r2SCAN with spin-orbit coupling gives ThCuSnSb (space group P4/nmm) an inversion energy by r2SCAN (negative if inverted) of -1.45 eV.